Calculated properties

With r²SCAN, we obtain for MgCN2 [Pnma] a bulk/shear modulus ratio of 1.64, a P-wave velocity VP of 8.01 km/s, a sound velocity vT (shear mode) of 4.65 km/s, an average sound velocity of 5.16 km/s, a Debye temperature (ΘD) of 700 K and a glass limit of κ_lat of 2.0 W/m·K.

With r²SCAN+rVV10, we obtain for Pt2Bi3Sb [P21, no. 4] (remark: metallic, and in good metals electrons carry most of the heat) a bulk/shear modulus ratio of 2.43, a P-wave velocity VP of 3.53 km/s, a sound velocity vT (shear mode) of 1.82 km/s, an average sound velocity of 2.04 km/s, a Debye temperature (ΘD) of 208 K and a glass limit of κ_lat of 0.47 W/m·K.

Calculations on V3MoS6 [P6322] with r²SCAN yield a bulk/shear modulus ratio of 1.15, a P-wave velocity VP of 6.63 km/s, a sound velocity vT (shear mode) of 4.21 km/s, an average sound velocity of 4.62 km/s, a Debye temperature (ΘD) of 544 K and a glass limit of κ_lat of 1.3 W/m·K.

With r²SCAN, we obtain for TaNiGa [F-43m, no. 216] a bulk/shear modulus ratio of 1.80, a P-wave velocity VP of 5.36 km/s, a sound velocity vT (shear mode) of 3.03 km/s, an average sound velocity of 3.37 km/s, a Debye temperature (ΘD) of 403 K and a glass limit of κ_lat of 1.0 W/m·K.